Simulation summary

DFT-r2SCAN gives CaScSn2 (Amm2) a per-atom electron population of the occupied Sc(3d) states of 1.8, a band center ε_3d − EF of occupied Sc states of -1.34 eV, a per-atom electron population of the occupied Sn(5s) states of 1.5, a band center ε_5s − EF of occupied Sn states of -7.54 eV, a per-atom electron population of the occupied Sn(5p) states of 3.3 and a band center ε_5p − EF of occupied Sn states of -2.39 eV. DFT-r2SCAN gives Sc2NiIrAl4 (Amm2) an average Bader volume per Sc atom of 11.5 Å3, an average Bader volume per Ni atom of 26.9 Å3, an average Bader volume per Ir atom of 36.1 Å3 and an average Bader volume per Al atom of 11.5 Å3. DFT-r2SCAN predicts that LaNiCu4 (P-6m2) has an imaginary part of the interband dielectric function at 0.5 eV of 134, an imaginary part of the interband dielectric function at 0.75 eV of 82, an imaginary part of the interband dielectric function at 1 eV of 37, an imaginary part of the interband dielectric function at 1.25 eV of 23, an imaginary part of the interband dielectric function at 1.5 eV of 18 and an imaginary part of the interband dielectric function at 2 eV of 16. r2SCAN+rVV10, with independent particles gives Ti2MoZn (P4/mmm) a k_film(193 nm) of 2.46, an index of refraction of the film at 193 nm of 1.25 and a layer thickness d (OD = 3, λ = 193 nm) of 45 nm. DFT-r2SCAN gives SrSnIrO6 (P-31c) a formation energy per atom of -1.7 eV atom⁻¹. DFT-r2SCAN gives Sr3Pd4Sn7 (C2/m) an average Bader volume per Sr atom of 19.0 Å3, an average Bader volume per Pd atom of 24.2 Å3 and an average Bader volume per Sn atom of 26.1 Å3. r2SCAN+U predicts that Nb2V4O9 (P-3c1) (temperature: 300, grain: 50) (remark: without scattering by spins) has a largest principal value of the r2SCAN+U BTE lattice thermal conductivity tensor at 300 K of 8.97 W m-1 K-1, a r2SCAN+U BTE mean phonon thermal conductivity at 300 K neglecting phonon-isotope scattering of 8.80 W m-1 K-1, a lattice thermal conductivity along the a axis at 300 K from the Boltzmann transport equation with r2SCAN+U of 8.97 W m-1 K-1, a r2SCAN+U phonon thermal conductivity in the b direction at 300 K from the Boltzmann transport equation of 8.97 W m-1 K-1 and a phonon thermal conductivity in the c direction at 300 K from the BTE with r2SCAN+U force constants of 8.25 W m-1 K-1. r2SCAN+rVV10 gives Rb2Li2USe4 (C2/m) a cell volume per atom of 27 A^3/atom. DFT-r2SCAN gives YRh2Sn4 (Pnma) a Drude plasma energy ħΩ_p of 2.93 eV, an rms Fermi velocity ⟨v_F²⟩^(1/2) of 4.99 ×10⁵ m/s, a ρ·λ of 31.2 ×10⁻¹⁶ Ω m², a minimum unscreened plasma frequency of 1.24 eV, a maximum plasma energy ħω_p of 4.22 eV and a figure of merit ρλ along the optimal transport axis of 16.2 ×10⁻¹⁶ Ω m². r2SCAN and r2SCAN+rVV10 predicts that Ba2CaAs2 (P21/c) has a highest polar LO phonon frequency of 251 cm^-1. DFT-HSE06 gives Li3TaO4 (P2/c) an ε∞ of 3.47, an index of refraction of 1.86, a linear birefringence of 0.144, a sub-bandgap reflectance of 0.091 and an αe of 8.02 Å³ per formula unit. DFT-r2SCAN predicts that Ti3TaAl2 (P-3m1) has a per-atom electron population of the occupied Ti(3d) states of 2.9, a band center ε_3d − EF of occupied Ti states of -1.30 eV, a per-atom electron population of the occupied Ta(5d) states of 4.1, a band center ε_5d − EF of occupied Ta states of -1.55 eV, a per-atom electron population of the occupied Al(3p) states of 2.5 and a band center ε_3p − EF of occupied Al states of -2.30 eV. r2SCAN+rVV10 predicts that FrEuCl3 (P4/mbm) has a theoretical minimum direct energy gap of 0.96 eV and a theoretical Eg^SOC of 0.66 eV. DFT-r2SCAN predicts that Rb2HgNp3O12 (C2/m) has a formation energy per atom of -2.4 eV atom⁻¹. DFT-r2SCAN predicts that florenskyite (TiFeP) has a density of 5.93 g cm⁻³, an energy relative to competing phases of 16 meV/atom, a crystal binding energy relative to isolated atoms of 5.23 eV atom⁻¹ and an electronic density of states at the Fermi level N(EF) of 0.58 per eV per atom. DFT-r2SCAN gives the (001) surface plane of Ca2AgSi3 (Fmmm) (outermost layer a half-occupied layer of Ca, subsurface AgSi) a direction-averaged surface stress (tensile positive) of -0.3 N/m. DFT-r2SCAN gives a neutral missing strontium atom in Sr6HfO8 (Fm-3m) (Sr-rich) a defect formation enthalpy ΔHf of 8.5 eV. r2SCAN+rVV10 gives a ZnAl2Se4 (001)/AgLaOS (001) stack a work of separation (WoS) of 1.72 J/m², a shortest film–substrate distance of 2.23 Å and an interface dipole potential step ΔV of 0.72 eV. DFT-r2SCAN gives MgNi2Zn (I4/mmm) a free-carrier plasma energy without interband screening of 6.01 eV, a lowest of the three principal unscreened plasma energies of 5.07 eV, a lowest plasmon energy ħω_pl of 14.74 eV, a plasmonic FOM (−Re ε/Im ε) at 633 nm of 0.60, a solar absorptance αs (opaque) of 37 % and a luminous transmittance T_lum for a 10 nm thin film of 36 %. r2SCAN+U and HSE06 gives MnSO3 (P2_1/c) an ε∞ of 2.94, a lattice contribution to the permittivity ε_latt of 4.28, an index of refraction of 1.72, a linear birefringence of 0.068, a sub-bandgap reflectance of 0.069 and an αe of 6.35 Å³ per formula unit. rMS-RPBEl predicts that Pb2CdSnS4 (Cmmm) has a strong optical absorption onset E_onset at 10 μm⁻¹ of 1.617 eV, a R at 589 nm of 46.63 %, a n at 589 nm of 4.616, an imaginary refractive index (589 nm) of 1.749, a n at 193 nm of 1.072 and an imaginary refractive index (193 nm) of 1.644. vdW-DF3-opt1 gives RbPbSbBr2Cl4 (C2) a theoretical VBM–CBM gap of 2.8 eV. r2SCAN+rVV10 predicts that Pb5MnS6 (C2/m) has a hole mass mh at 2 degrees from [10−1] of 0.44 m_e, a m*h (∥ [101]) of 0.57 m_e and a hole effective mass along b of 0.84 m_e. r2SCAN+U predicts that K2Li2PuO4 (C2/m) has a per-atom electron population of the occupied O(2p) states of 5.0 and a band center ε_2p − E_VBM of occupied O states of -2.41 eV.